Computed values

With r2SCAN+rVV10, we obtain for CaYAsSe [R3m, #160] an elastic tensor component C11 of 125 GPa, an elastic tensor component C12 of 31.9 GPa, an elastic tensor component C13 of 38.4 GPa, an elastic tensor component C33 of 110 GPa, an elastic tensor component C44 of 50.9 GPa and an elastic tensor component C14 of 11.4 GPa.
Calculations on InAsSe3S [P1] with r2SCAN+rVV10 yield an elastic tensor component C45 of -0.2 GPa, an elastic tensor component C46 of 0.0 GPa and an elastic tensor component C56 of 1.9 GPa.
Calculations on Sr2TiSnO6 [Fm-3m, #225] with r2SCAN yield an elastic tensor component C11 of 330 GPa, an elastic tensor component C12 of 101 GPa and an elastic tensor component C44 of 103 GPa.
With r2SCAN, we obtain for filled beta-Mn-type Mo3Ni2N an elastic tensor component C11 of 464 GPa, an elastic tensor component C12 of 210 GPa and an elastic tensor component C44 of 172 GPa.